We ran r²SCAN on B3 In1 O9 Sr3 (space group R-3, rhombohedral) and found that its conduction-band effective mass is 0.62 m_e.

When Mo1 Ta2 W4 (space group R-3m, rhombohedral) is calculated with r²SCAN, the density of states at the Fermi energy including spin-orbit interaction is 0.36 per eV per atom.

We ran r2SCAN+U on 6H-A phase of Ba3NiSb2O9 and found that its magnitude of the Ni spin magnetic moment with spin-orbit coupling is 1.73 μ_B.

When holes in Cu2MgSiS4 (space group I-42m) is calculated with r2SCAN + SOC, the Seebeck coefficient S at T = 300 K and doping concentration 1e+18 cm⁻³ is 585 μV/K, the Seebeck coefficient S at T = 300 K and doping concentration 1e+19 cm⁻³ is 390 μV/K, the Seebeck coefficient S at T = 300 K and doping concentration 1e+20 cm⁻³ is 213 μV/K and the Seebeck coefficient S at T = 300 K and doping concentration 1e+21 cm⁻³ is 104 μV/K.

When SrRh4Sb2 (space group P42/mnm) is calculated with r²SCAN, the unscreened free-electron (Drude) plasma energy is 3.56 eV, the smallest eigenvalue of the unscreened plasma frequency tensor is 2.50 eV, the lowest plasmon energy is 14.13 eV, the localized surface plasmon resonance quality factor −ε_1/ε_2 at 633 nm is 0.31, the solar absorptance at zero transmittance is 39 % and the visible light transmittance of a 10 nm film is 23 %.

We ran r2SCAN+rVV10 and r2SCAN on Al1 Au1 Se2 (space group Ibam, orthorhombic) and found that its effective longitudinal optical phonon frequency is 42 meV.

When Ba1 Cu1 Mg1 Se3 (space group Cmcm, orthorhombic) is calculated with r²SCAN, the optical dielectric constant (real part, 633 nm) is 3.0 and the optical dielectric constant (imaginary part, 633 nm) is 0.55.

When Cu1 La3 Se7 Sn1 (space group P6_3, hexagonal) is calculated with r2SCAN+rVV10 and r2SCAN, the effective longitudinal optical phonon frequency is 21 meV.

When an Ag(111) coating on Al-ended 211 MAX-type V2AlC(0001) is calculated with r2SCAN+rVV10, the reversible work per unit area to separate the interface into two free surfaces is 2.48 J/m², the adhesion work (no more than twice the surface energy of the metal) is 2.48 J/m², the contact angle is 3 deg and the interfacial distance is 2.29 Å.

We ran GGA-PBEsol on Cu6 Ge1 (space group R-3m, rhombohedral) and found that its heat of formation is 0.01 eV/atom.

When chalcopyrite BeSnP2 is calculated with r²SCAN, the compression modulus is 79 GPa.

We ran r2SCAN+rVV10 on S2 Se1 Te1 W2 (space group P3m1, trigonal) and found that its heat of formation is -0.57 eV/atom.